DFT results

Q: What does r2SCAN give for Pt6NiSc (P4/mmm)?
A: The elastic constant (C11) is 316 GPa, the elastic constant (C12) is 186 GPa, the elastic constant (C13) is 177 GPa, the elastic constant (C33) is 322 GPa, the elastic constant (C44) is 106 GPa and the elastic constant (C66) is 121 GPa.

Q: What does r2SCAN give for Nb2Al (P42/mnm) (at 300 K) (remark: metallic, and in good metals electrons carry most of the heat; the lattice part leaves out scattering by electrons, so may be too high)?
A: The lattice thermal conductivity is 18 W/(m K), the isotopically pure lattice thermal conductivity is 18 W/(m K), the lattice thermal conductivity in 100 nm grains is 8.6 W/(m K), the lattice thermal diffusivity is 7.9 mm²/s, the isochoric heat capacity is 2.21 MJ/(m³ K) and the heat capacity weighted anharmonic linewidth percent of frequency is 0.65.
When it is measured, the thermal conductivity is 11.8 W/(m K).

Task: estimate the r2SCAN+rVV10 with HSE06 band edges result for the cubic SrMg(100)/rhombohedral LaCuO2(01-12) interface (remark: this method failed a lab check: a barrier's change between two metals on one substrate).
Answer: electron barrier 0.597 eV and hole barrier 3.22 eV

Q: What does r2SCAN give for Al4Ba7Si9 (Fmm2)?
A: The mean Bader charge (Ba) is 1.20 e, the mean Bader charge (Al) is 1.33 e and the mean Bader charge (Si) is -1.53 e.

Q: What does HSE06 + SOC give for cinnabar HgTe?
A: The undoped carriers of each sign (600 K) is 8.7e+15 per cm³ and the undoped carriers of each sign (900 K) is 3.2e+17 per cm³.

Task: estimate the r2SCAN result for PdAs2O6 (Pmna).
Answer: field gradient Vzz (As) -13.6 ×10²¹ V/m², field gradient's asymmetry (As) 0.81, quadrupole coupling size (As) 102 MHz and highest NQR line (As) 56.3 MHz

Task: estimate the r2SCAN+rVV10 shifted to the HSE06 gap result for LuOCl (R-3m).
Answer: refractive index at long wavelengths 1.89, electronic permittivity 3.57, refractive index at 589 nm 1.92, birefringence at long wavelengths 0.026, birefringence at 589 nm 0.028 and Abbe number 50

Task: estimate the r2SCAN result for In5CsS8 (C2/m) (at a temperature of 300 K).
Answer: cubic forces at classical thermal displacements percent of harmonic 19, four phonon percent of heat carrying phonons scattering 29 and tunnelling percent of conductivity 36

Task: estimate the r2SCAN+U result for Li10MnVO7 (P3m1).
Answer: largest atomic moment 4.28 μB, magnetisation 0.00 T and lead of parallel spins over the best other order -73 meV per magnetic atom

Task: estimate the HSE12s result for a 2D form of Sn2VSe6 (R-3) (2L) (remark: not the ground state; doubtful).
Answer: density of states within about 0.2 eV of the Fermi level 0.216 states/eV per atom

Task: estimate the r2SCAN result for Y2Pd6P3 (P-62m).
Answer: width of hyperbolic range 0.00 eV and mean interband ε2 from 800 to 2500 nm 34

Q: What does r2SCAN+rVV10 give for β-VNaO3 (Pnma)?
A: The bulk modulus is 43 GPa.

Q: What does r2SCAN+rVV10 give for K2Se2S (Cmc21)?
A: The field gradient Vzz (Se) is 62.7 ×10²¹ V/m², the field gradient's asymmetry (Se) is 0.03, the field gradient Vzz (S) is -27.5 ×10²¹ V/m², the field gradient's asymmetry (S) is 0.44, the quadrupole coupling size (S) is 46.1 MHz and the highest NQR line (S) is 23.8 MHz.

Q: What does r2SCAN give for RbVO6HP (Pbca)?
A: The electron mass (along a) is 1.7 m_e.

Q: What does r2SCAN give for La3FeAg (C2/m)?
A: The mean Bader charge (La) is 0.81 e, the mean Bader charge (Fe) is -1.10 e and the mean Bader charge (Ag) is -1.34 e.

Task: estimate the r2SCAN+rVV10 with HSE06 band edges result for Ir(111) on LaInO3(001) (orthorhombic perovskite structure).
Answer: electron barrier 1.98 eV

Q: What does PET-OMat-S (machine-learned potential) give for Zn4Cd3SSe6 (Cm)?
A: The energy of formation is -0.67 eV per atom.

Task: estimate the HISS result for NbHf4C5 (C2/m).
Answer: density of states within about 0.4 eV of the Fermi level 0.142 states/eV per atom

Task: estimate the r2SCAN+rVV10 result for tetragonal In(110) grown on hexagonal YSi2(11-20), lattice match 3.
Answer: work of separation 1.08 J/m², shortest distance across 2.79 Å and contact potential 0.398 eV

Q: What does r2SCAN give for Ga3AuY (I-4m2)?
A: The energy of formation is -0.60 eV per atom.

Task: estimate the r2SCAN result for Mn4N3 (I4/mmm).
Answer: shear modulus 101 GPa, Young's modulus 244 GPa, Poisson ratio 0.21, density 6.14 g/cm³, hydrostatic bulk modulus 140 GPa and universal anisotropy index 0.06

Task: estimate the r2SCAN result for Y6Zn5In (Immm).
Answer: nearest neighbours (Y–Zn) 3.07 Å and nearest neighbours (Y–In) 3.17 Å

Task: estimate the r2SCAN+rVV10 result for AgRbS3 (C2/c).
Answer: field gradient Vzz (Rb) 3.30 ×10²¹ V/m², field gradient's asymmetry (Rb) 0.14, quadrupole coupling size (Rb) 10.7 MHz, highest NQR line (Rb) 5.35 MHz, field gradient Vzz (Ag) -21.0 ×10²¹ V/m² and field gradient's asymmetry (Ag) 0.01

Task: estimate the MS1 result for AlMn(101) surface (I41/amd) (13.2-Å-thick slab).
Answer: density of states within about 0.2 eV of the Fermi level 0.467 states/eV per atom, spin polarisation near the Fermi level -16.64 % and largest spin moment on one atom 3.777 μB